Within rev-vdW-DF2, HAlS2 [Pmn21] is found to have a unit-cell volume of 129.7 Å³ and a number of formula units Z of 2.
hexagonal K2UF6 (potassium hexafluorouranate(IV)) [P-62m] was studied in BEEF-vdW, where its volume of the conventional unit cell equals 148.3 Å³ and its number of formula units Z equals 1.
orthorhombic Ba2BiFeS5 [Pnma] was studied in r2SCAN+rVV10, where its unit cell volume (36 atoms) equals 950.4 Å³ and its volume per atom equals 26.40 Å³.
tetragonal Zn3P2S8 [P-4n2] was studied in optB88-vdW, where its volume of the conventional unit cell equals 559.3 Å³ and its number of atoms in the cell equals 26.
tetragonal InGaTe2 [I-42d] was studied in r2SCAN+rVV10, where its cell volume equals 518.7 Å³ and its number of atoms in the cell equals 16.
tetragonal Pd4Se [P-421c] was studied in PBEsol, where its unit cell volume (10 atoms) equals 153.4 Å³.
Within PET-OMat-S (machine-learned potential), tetragonal YTiSi [P4/nmm] is found to have a conventional cell volume (6 atoms) of 123.4 Å³.
Within PET-OMat-S (machine-learned potential), trigonal SnSi3Ge4 [P3m1] is found to have a conventional cell volume (8 atoms) of 190.6 Å³.